Calculated properties

Li$_{5}$AlSi$_{2}$O$_{8}$ [C2, #5] by r2SCAN meta-GGA -> volume of the conventional unit cell 324.5 Å³, number of formula units Z 2